Calculated properties

tetragonal VNiIr2 in P4/mmm by r2SCAN => site-resolved magnetic moment (V) -0.36 Bohr magnetons, site-resolved magnetic moment (Ni) 0.37 Bohr magnetons, site-resolved magnetic moment (Ir) 0.20 Bohr magnetons
tetragonal VMn5Ga4 in P4/mmm by r2SCAN => site-resolved magnetic moment (V) -1.83 Bohr magnetons
trigonal AcCrGeO6 in P-31c by r2SCAN+U => site-resolved magnetic moment (Cr) 1.03 Bohr magnetons, site-resolved magnetic moment (O) -0.04 Bohr magnetons
rhombohedral PaZr4S8 in R-3m by r2SCAN => site-resolved magnetic moment (Pa) 0.31 Bohr magnetons
monoclinic LaCoB5O10 in P21/c by r2SCAN+U => site-resolved magnetic moment (Co) 2.63 Bohr magnetons
monoclinic K2CrPu2Se6 in C2/m by r2SCAN+rVV10 => site-resolved magnetic moment (Cr) 3.00 Bohr magnetons, site-resolved magnetic moment (Pu) 4.53 Bohr magnetons
monoclinic Tl2InPuBr8 in P2/m by r2SCAN+rVV10 => site-resolved magnetic moment (Pu) 4.80 Bohr magnetons
triclinic Tl2CrUCl8 in P-1 by r2SCAN+U+rVV10 => site-resolved magnetic moment (Cr) 3.40 Bohr magnetons, site-resolved magnetic moment (U) 1.89 Bohr magnetons
rhombohedral PuCl2F in R3m by r2SCAN+rVV10 => site-resolved magnetic moment (Pu) 4.44 Bohr magnetons
triclinic Ca2MnV2O8·2H2O in P-1 by r2SCAN+U => site-resolved magnetic moment (Mn) 4.18 Bohr magnetons, site-resolved magnetic moment (V) 0.04 Bohr magnetons
CeEuTe4 in P4mm by r2SCAN+rVV10 => site-resolved magnetic moment (Ce) 0.97 Bohr magnetons, site-resolved magnetic moment (Eu) 6.72 Bohr magnetons
tetragonal Mn4Ni15In in P4/mmm by r2SCAN => site-resolved magnetic moment (In) -0.03 Bohr magnetons